DFT results

Task: estimate the r²SCAN+rVV10 result for trigonal WMoTeSeS₂ in P3m1 (remark: may be too low, without LO-TO splitting).
Answer: highest lattice vibrational frequency 450 1/cm

Task: estimate the r²SCAN+U result for Ca2NiRhO6 in C2/m (remark: has imaginary modes; may be too low, without LO-TO splitting).
Answer: highest lattice vibrational frequency 703 1/cm

Q: What does r²SCAN give for cubic Zr₁₁Os₄ in Fm3̄m?
A: The highest lattice vibrational frequency is 241 1/cm, the ⟨ωph⟩ is 139 1/cm, the θD (from mean phonon frequency) is 266 K, the widest phononic band gap is 0 1/cm, the zero-point vibrational energy (ZPVE) is 25.8 meV atom⁻¹ and the gravimetric heat capacity at constant volume (298 K) is 0.203 J/(g K).

Q: What does r²SCAN+rVV10 give for trigonal InGeSe₃ in P3̄1m?
A: The highest lattice vibrational frequency is 326 1/cm, the ⟨ωph⟩ is 148 1/cm, the θD (from mean phonon frequency) is 284 K, the widest phononic band gap is 41 1/cm, the zero-point vibrational energy (ZPVE) is 27.5 meV atom⁻¹ and the gravimetric heat capacity at constant volume (298 K) is 0.279 J/(g K).